Compound & Symmetry & Theory & Average in-plane plasma frequency [eV] \\
\hline
GaNi3Te2 & P63/mmc & derived from a sum over the Fermi surface (r2SCAN on LDA's structure, without spin-orbit coupling) & 4.92 \\
Ti2NCl2 & P-3m1 & r2SCAN+rVV10 & 4.37 \\